Computed values

Q: What does DFT-HSE06 give for the N-S pair (N$_\text{O}$–S$_\text{O}$) in monoclinic hafnium oxide [No. 14] (remark: N_O–S_O(+7) has rearranged away from the named sites; N_O–S_O(+7) may not be converged; a level of N_O–S_O may be missing)?
A: The total magnetic moment in charge state +7 is 0 μB.

Task: estimate the DFT-HSE06 result for the P-vacancy pair (P$_\text{Si}$–V$_\text{Si}$) in tetragonal hafnium silicate (HfSiO$_{4}$) [No. 141] (remark: P_Si–v_Si(-5) has rearranged away from the named sites; P_Si–v_Si(-5) may not be converged; P_Si–v_Si can rearrange into a lower defect).
Answer: total magnetic moment in charge state -5 0 μB

Q: What does DFT-HSE06 give for the F-Hf pair (F$_\text{O}$–Hf$_\text{In}$) in monoclinic IGZO (InGaZnO$_{4}$) [No. 10] (an ordered alloy)?
A: The total magnetic moment in charge state +2 is 0 μB.

Task: estimate the DFT-HSE06 result for the B-Hf pair (B$_\text{Si}$–Hf$_\text{Si}$) in β-silicon nitride [No. 176].
Answer: total magnetic moment in charge state 0 1 μB and total magnetic moment in charge state -1 0 μB